Calculated properties

YPuO$_5$ [C2/c, no. 15] by DFT-HSE06 => computed bandgap energy 3.00 eV